patronite VS4 (space group C2/c); r2SCAN+rVV10; heat capacity at 50 K and constant volume: 21.0 J/(mol K); heat capacity at 100 K and constant volume: 52.5 J/(mol K); heat capacity at 200 K and constant volume: 90.5 J/(mol K); heat capacity at 298 K and constant volume: 106.0 J/(mol K); heat capacity at 600 K and constant volume: 119.5 J/(mol K); heat capacity at 1000 K and constant volume: 122.5 J/(mol K)
As1 Ga1 Ge1 Se1 (space group #156); r2SCAN+rVV10; heat capacity at 50 K and constant volume: 31.2 J/(mol K); heat capacity at 100 K and constant volume: 61.6 J/(mol K); heat capacity at 200 K and constant volume: 86.0 J/(mol K); heat capacity at 298 K and constant volume: 93.2 J/(mol K); heat capacity at 600 K and constant volume: 98.0 J/(mol K); heat capacity at 1000 K and constant volume: 99.2 J/(mol K)
K2AuSb (space group Cmcm); r2SCAN+rVV10; heat capacity at 50 K and constant volume: 58.0 J/(mol K); heat capacity at 100 K and constant volume: 84.4 J/(mol K); heat capacity at 200 K and constant volume: 95.6 J/(mol K); heat capacity at 298 K and constant volume: 97.6 J/(mol K); heat capacity at 600 K and constant volume: 99.2 J/(mol K); heat capacity at 1000 K and constant volume: 99.6 J/(mol K)
Co3 O8 Te1 (space group #166); r2SCAN+U+rVV10; heat capacity at 50 K and constant volume: 17 J/(mol K); heat capacity at 100 K and constant volume: 53 J/(mol K); heat capacity at 200 K and constant volume: 143 J/(mol K); heat capacity at 298 K and constant volume: 204 J/(mol K); heat capacity at 600 K and constant volume: 270 J/(mol K); heat capacity at 1000 K and constant volume: 288 J/(mol K)
Ga7 N8 Sc1 (space group #8); DFT (r2SCAN); heat capacity at 50 K and constant volume: 30 J/(mol K); heat capacity at 100 K and constant volume: 104 J/(mol K); heat capacity at 200 K and constant volume: 213 J/(mol K); heat capacity at 298 K and constant volume: 283 J/(mol K); heat capacity at 600 K and constant volume: 362 J/(mol K); heat capacity at 1000 K and constant volume: 386 J/(mol K)
Ag1 F6 Mg1 Zn1 (space group #15); DFT (r2SCAN); heat capacity at 50 K and constant volume: 36.9 J/(mol K); heat capacity at 100 K and constant volume: 93.6 J/(mol K); heat capacity at 200 K and constant volume: 163.8 J/(mol K); heat capacity at 298 K and constant volume: 191.7 J/(mol K); heat capacity at 600 K and constant volume: 215.1 J/(mol K); heat capacity at 1000 K and constant volume: 221.4 J/(mol K)
Hg2 Mg1 S3 (space group #36); r2SCAN+rVV10; heat capacity at 50 K and constant volume: 52.8 J/(mol K); heat capacity at 100 K and constant volume: 87.6 J/(mol K); heat capacity at 200 K and constant volume: 124.8 J/(mol K); heat capacity at 298 K and constant volume: 137.4 J/(mol K); heat capacity at 600 K and constant volume: 146.4 J/(mol K); heat capacity at 1000 K and constant volume: 148.2 J/(mol K)
Ca3 Fe2 N4 (space group #44); DFT (r2SCAN); heat capacity at 50 K and constant volume: 29.7 J/(mol K); heat capacity at 100 K and constant volume: 84.6 J/(mol K); heat capacity at 200 K and constant volume: 147.6 J/(mol K); heat capacity at 298 K and constant volume: 177.3 J/(mol K); heat capacity at 600 K and constant volume: 208.8 J/(mol K); heat capacity at 1000 K and constant volume: 218.7 J/(mol K)
wurtzite beryllium sulfide (BeS); DFT (r2SCAN); heat capacity at 50 K and constant volume: 2.2 J/(mol K); heat capacity at 100 K and constant volume: 10.6 J/(mol K); heat capacity at 200 K and constant volume: 26.6 J/(mol K); heat capacity at 298 K and constant volume: 36.0 J/(mol K); heat capacity at 600 K and constant volume: 45.6 J/(mol K); heat capacity at 1000 K and constant volume: 48.2 J/(mol K); vs experiment: BeS (F-43m): heat capacity 34 J/(mol K) (298 K)
spinel hafnium(IV) nitride (Hf3N4); DFT (r2SCAN); heat capacity at 50 K and constant volume: 26.6 J/(mol K); heat capacity at 100 K and constant volume: 59.5 J/(mol K); heat capacity at 200 K and constant volume: 105.0 J/(mol K); heat capacity at 298 K and constant volume: 132.3 J/(mol K); heat capacity at 600 K and constant volume: 161.7 J/(mol K); heat capacity at 1000 K and constant volume: 169.4 J/(mol K)
Na2NiV2O4F6·2H2O (space group #14); r2SCAN+U; heat capacity at 50 K and constant volume: 57 J/(mol K); heat capacity at 100 K and constant volume: 164 J/(mol K); heat capacity at 200 K and constant volume: 298 J/(mol K); heat capacity at 298 K and constant volume: 365 J/(mol K); heat capacity at 600 K and constant volume: 443 J/(mol K); heat capacity at 1000 K and constant volume: 475 J/(mol K)
antifluorite Rb2S (space group Fm-3m); r2SCAN+rVV10; heat capacity at 50 K and constant volume: 41.4 J/(mol K); heat capacity at 100 K and constant volume: 61.8 J/(mol K); heat capacity at 200 K and constant volume: 71.1 J/(mol K); heat capacity at 298 K and constant volume: 73.2 J/(mol K); heat capacity at 600 K and constant volume: 74.4 J/(mol K); heat capacity at 1000 K and constant volume: 74.7 J/(mol K)
As1 Ca1 Mg1 P1 Sr1 (space group #36); r2SCAN+rVV10; heat capacity at 50 K and constant volume: 32.0 J/(mol K); heat capacity at 100 K and constant volume: 74.0 J/(mol K); heat capacity at 200 K and constant volume: 106.5 J/(mol K); heat capacity at 298 K and constant volume: 116.0 J/(mol K); heat capacity at 600 K and constant volume: 122.5 J/(mol K); heat capacity at 1000 K and constant volume: 124.0 J/(mol K)
As1 Bi1 Co1 O5 (space group #2); r2SCAN+U; heat capacity at 50 K and constant volume: 31.2 J/(mol K); heat capacity at 100 K and constant volume: 72.0 J/(mol K); heat capacity at 200 K and constant volume: 124.8 J/(mol K); heat capacity at 298 K and constant volume: 152.8 J/(mol K); heat capacity at 600 K and constant volume: 184.0 J/(mol K); heat capacity at 1000 K and constant volume: 193.6 J/(mol K)
Ba4ZrAs4 (space group P42/nmc); r2SCAN+rVV10; heat capacity at 50 K and constant volume: 117.9 J/(mol K); heat capacity at 100 K and constant volume: 179.1 J/(mol K); heat capacity at 200 K and constant volume: 210.6 J/(mol K); heat capacity at 298 K and constant volume: 217.8 J/(mol K); heat capacity at 600 K and constant volume: 223.2 J/(mol K); heat capacity at 1000 K and constant volume: 224.1 J/(mol K)
Fe6 Ge2 Si1 (space group #189); DFT (r2SCAN); heat capacity at 50 K and constant volume: 41.4 J/(mol K); heat capacity at 100 K and constant volume: 115.2 J/(mol K); heat capacity at 200 K and constant volume: 180.9 J/(mol K); heat capacity at 298 K and constant volume: 202.5 J/(mol K); heat capacity at 600 K and constant volume: 218.7 J/(mol K); heat capacity at 1000 K and constant volume: 222.3 J/(mol K)
Cu1 Na1 Se1 (space group #129); DFT (r2SCAN); heat capacity at 50 K and constant volume: 31.5 J/(mol K); heat capacity at 100 K and constant volume: 56.4 J/(mol K); heat capacity at 200 K and constant volume: 69.3 J/(mol K); heat capacity at 298 K and constant volume: 72.3 J/(mol K); heat capacity at 600 K and constant volume: 74.1 J/(mol K); heat capacity at 1000 K and constant volume: 74.7 J/(mol K)
S2 Se2 Sn3 (space group #12); r2SCAN+rVV10; heat capacity at 50 K and constant volume: 72.1 J/(mol K); heat capacity at 100 K and constant volume: 123.9 J/(mol K); heat capacity at 200 K and constant volume: 157.5 J/(mol K); heat capacity at 298 K and constant volume: 166.6 J/(mol K); heat capacity at 600 K and constant volume: 172.2 J/(mol K); heat capacity at 1000 K and constant volume: 173.6 J/(mol K)
α-PbO2-type SnO2 (space group Pbcn); DFT (r2SCAN); heat capacity at 50 K and constant volume: 6.3 J/(mol K); heat capacity at 100 K and constant volume: 20.1 J/(mol K); heat capacity at 200 K and constant volume: 42.3 J/(mol K); heat capacity at 298 K and constant volume: 55.2 J/(mol K); heat capacity at 600 K and constant volume: 68.7 J/(mol K); heat capacity at 1000 K and constant volume: 72.6 J/(mol K); vs experiment: SnO2 (tetragonal, P42/mnm): heat capacity 52.6 J/(mol K) (298 K)
Ta3Sb (space group Pm-3n); DFT (r2SCAN); heat capacity at 50 K and constant volume: 33.2 J/(mol K); heat capacity at 100 K and constant volume: 70.8 J/(mol K); heat capacity at 200 K and constant volume: 90.8 J/(mol K); heat capacity at 298 K and constant volume: 95.6 J/(mol K); heat capacity at 600 K and constant volume: 98.8 J/(mol K); heat capacity at 1000 K and constant volume: 99.2 J/(mol K)
C6H16Cl2N2 (space group #14); r2SCAN+rVV10; heat capacity at 50 K and constant volume: 52 J/(mol K); heat capacity at 100 K and constant volume: 96 J/(mol K); heat capacity at 200 K and constant volume: 153 J/(mol K); heat capacity at 298 K and constant volume: 205 J/(mol K); heat capacity at 600 K and constant volume: 354 J/(mol K); heat capacity at 1000 K and constant volume: 471 J/(mol K)
Bi5 Fe2 O12 (space group #12); r2SCAN+U; heat capacity at 50 K and constant volume: 87 J/(mol K); heat capacity at 100 K and constant volume: 198 J/(mol K); heat capacity at 200 K and constant volume: 340 J/(mol K); heat capacity at 298 K and constant volume: 401 J/(mol K); heat capacity at 600 K and constant volume: 454 J/(mol K); heat capacity at 1000 K and constant volume: 466 J/(mol K)
Ca2V2O7 (calcium pyrovanadate) (space group #2); DFT (r2SCAN); heat capacity at 50 K and constant volume: 30 J/(mol K); heat capacity at 100 K and constant volume: 89 J/(mol K); heat capacity at 200 K and constant volume: 164 J/(mol K); heat capacity at 298 K and constant volume: 204 J/(mol K); heat capacity at 600 K and constant volume: 250 J/(mol K); heat capacity at 1000 K and constant volume: 265 J/(mol K); vs experiment: heat capacity 213.9 J/(mol K) (298 K)
Ag3 F12 Zn4 (space group #204); DFT (r2SCAN); heat capacity at 50 K and constant volume: 116 J/(mol K); heat capacity at 100 K and constant volume: 253 J/(mol K); heat capacity at 200 K and constant volume: 382 J/(mol K); heat capacity at 298 K and constant volume: 426 J/(mol K); heat capacity at 600 K and constant volume: 462 J/(mol K); heat capacity at 1000 K and constant volume: 469 J/(mol K)